At the HSE06 level, Eu4 Li1 O12 Ti3 [P-1] shows a calculated energy gap for one spin direction of 3.70 eV.
At the HSE06 level, Ba2YSnO6 [Fm-3m] shows a calculated energy gap for one spin direction of 6.46 eV.
According to HSE06, Ag3 Br8 Co2 [C2/m] has a calculated energy gap for one spin direction of 3.02 eV.
According to HSE06, Cr2 Pu1 Se6 Tl3 [C2/m] has a calculated energy gap for one spin direction of 1.00 eV.
At the HSE06 level, Ca3 Mn1 P3 [Imm2] shows a calculated energy gap for one spin direction of 2.21 eV.
According to HSE06, Li3Cd2PtO6 [C2/m] has a calculated energy gap for one spin direction of 3.98 eV.
At the HSE06 level, Cr1 Nb3 O12 Sr4 [Im-3m] shows a calculated energy gap for one spin direction of 3.90 eV.
At the HSE06 level, K1 Pd1 Pu2 S4 [Cmcm] shows a calculated energy gap for one spin direction of 2.19 eV.
According to HSE06, SmPu2O6 [P-3m1] (remark: 4f levels left out) has a calculated energy gap for one spin direction of 4.85 eV.
At the HSE06 level, Cr1 N4 Na1 Pu2 [Cmcm] shows a calculated energy gap for one spin direction of 3.11 eV.
According to HSE06, As1 Ir1 O6 Rh1 [P-31c] has a calculated energy gap for one spin direction of 2.11 eV.
At the HSE06 level, Cu1 Mn1 S4 V1 [Imma] shows a calculated energy gap for one spin direction of 1.25 eV.
At the HSE06 level, Dy6 O12 Sb1 [R-3] (remark: 4f levels left out) shows a calculated energy gap for one spin direction of 5.73 eV.
At the HSE06 level, O8 P2 Sc1 Sr1 [C2/m] shows a calculated energy gap for one spin direction of 6.72 eV.